Calculated properties

Li2SO4·H2O (P21), on the r2SCAN structure by HISS → calculated minimum direct band gap 8.76 eV
K4MnF6 (R-3c) by r2SCAN+U → electric field gradient Vzz at Mn 0.04 ×10²¹ V/m², Mn-site field-gradient asymmetry parameter 0.00, abs(CQ) for Mn 0.320 MHz, Mn NQR frequency ν_NQR (highest line) 0.096 MHz, electric field gradient Vzz at F 3.26 ×10²¹ V/m², F-site field-gradient asymmetry parameter 0.25
HgGa2Se2 (R-3m), (0001) surface, ending in Se over Ga, from the bulk band edges by r2SCAN+rVV10 → conduction band minimum below the vacuum level 3.9 eV
BaMnPtO6 (P312) by r2SCAN → atomic volume 14 Å³/atom
BiLa2S6Tl3 (C2/m) by r2SCAN+rVV10 → splitting of the top two valence bands 0.78 eV
foordite SnNb2O6(100) covered by face-centered cubic Pd(111) by r2SCAN+rVV10 → minimum interfacial distance 2.62 Å, interface dipole 0.935 eV
Zr51Mo49 amorphous alloy by r2SCAN (remark: a learned potential made the glass) → density ρ 7.948 g/cm3, average number of nearest neighbors per atom 12.723, mean bond distance 3.064 Å, ΔEf 0.158 eV/atom
cubic cadmium sulphide (F-43m), W substitutional on Cd (W_{Cd}), 1 in 16 by LDA (remark: doubtful: the moment doesn't fit the electron count, so bands are partly filled on this k-mesh) → total magnetic moment per cell 0.963 μ_B, maximum spin magnetic moment on a single atom 0.371 μ_B
BGe3H4NO8 (P-1) by r2SCAN → hole effective mass at 7° from the normal to the ab plane 13 mₑ, mh* at 6° from [110] 31 mₑ
BNPa (Cmcm) by r2SCAN → enthalpy of formation -1.3 eV/atom
Br2Cl2MnRb2 (Immm) by r2SCAN+U+rVV10 shifted to the HSE06 gap → refractive index in the long-wavelength limit 1.72, optical dielectric constant 2.98, refractive index at 589 nm 1.75, birefringence Δn at long wavelengths 0.025, optical anisotropy Δn (589 nm) 0.028, Abbe coefficient 37
Br4InK3 (I4/mmm), +1.2% biaxial strain in the (001) plane by r2SCAN → lowest zone-center optical phonon frequency (negative if imaginary) -27.02 cm^-1, mean high-frequency relative permittivity 3.146, mean long-wavelength refractive index 1.774
ThB4O8 (C2/c) by r2SCAN → hole Fröhlich parameter αh 6.01, ⟨ħω_LO⟩ 72 meV
hafnium triselenide (P21/m) by HSE06 → calculated minimum direct band gap 1.00 eV, calculated band gap with SOC 0.47 eV [expt.: optical gap 1.02 eV (ZrSe3 type, diffuse reflectance spectroscopy)]
Pd4Pt4Zn (I4/mmm) by r2SCAN → closest Pt–Pt contact distance 2.70 Å, minimum Pd–Zn interatomic distance 2.71 Å
RhSn on Ge(111) by r2SCAN with HSE06 band edges (remark: this method failed its lab check) → Schottky barrier Φn 0.65 eV, Schottky barrier Φp 0.01 eV